We ran LAK on K1 O2 Y1 (space group R-3m) (remark: doubtful: it includes the strain energy of another functional's geometry) and found that its ΔH$_{f}$ is -3.08 eV per atom.
When I3 K2 Sb4 Sr2 (space group I4/mmm) is calculated with optB86b-vdW, the ΔH$_{f}$ is -1.03 eV per atom.
When Sc3 Y1 (space group P6$_{3}$/mmc) is calculated with DFT-PBE, the ΔH$_{f}$ is 0.02 eV per atom.
We ran DFT-r2SCAN on Cs1 S4 Ta1 Tl2 (space group I-42m) and found that its ΔH$_{f}$ is -1.04 eV per atom.
When I2 P1 Y2 (space group R-3m) is calculated with r²SCAN+rVV10, the ΔH$_{f}$ is -1.77 eV per atom.
When Ag2 Cd1 S4 Sn1 (space group Pc) is calculated with r²SCAN+rVV10, the ΔH$_{f}$ is -0.44 eV per atom. Experiment gives Ag2 Cd1 S4 Sn1 (phase not stated) a formation enthalpy of -383.3 kJ/mol (298 K).
When H1 Na1 O1 (space group Amm2) is calculated with r²SCAN+D3, the ΔH$_{f}$ is -1.45 eV per atom. In the lab, H1 Na1 O1 (rhombic, Cmcm) shows a formation enthalpy of -425 kJ/mol (298 K).
We ran DFT-r2SCAN on F1 I3 Na4 (space group Pm-3m) (remark: doubtful: it includes the strain energy of another functional's geometry) and found that its ΔH$_{f}$ is -1.73 eV per atom.
We ran DFT-r2SCAN on beta-KBiS$_{2}$ and found that its ΔH$_{f}$ is -0.94 eV per atom.
When C1 Nb1 (space group P6$_{3}$/mmc) is calculated with DFT-r2SCAN, the ΔH$_{f}$ is -0.62 eV per atom. Measurements on C1 Nb1 (Fm-3m) find a formation enthalpy of -138.9 kJ/mol (298 K).
When Mn3 O8 Zn2 (space group R-3m) is calculated with DFT-PBE, the ΔH$_{f}$ is -1.54 eV per atom.
When Br1 Sb1 Se1 (space group Pnma) is calculated with rev-vdW-DF2, the ΔH$_{f}$ is -0.44 eV per atom.
We ran PET-MAD-S 1.6 (machine-learned potential) on Mo2 Nb1 (space group I4/mmm) and found that its ΔH$_{f}$ is -0.08 eV per atom.
When As1 Pt1 Y1 (space group P6$_{3}$/mmc) is calculated with r²SCAN+rVV10, the ΔH$_{f}$ is -1.38 eV per atom.
When B4 H3 Ni8 (space group P-42m) is calculated with DFT-r2SCAN, the ΔH$_{f}$ is -0.14 eV per atom.
We ran PBE+D3(BJ) on Mo1 S2 Te2 W1 (space group Cm) and found that its ΔH$_{f}$ is -0.52 eV per atom.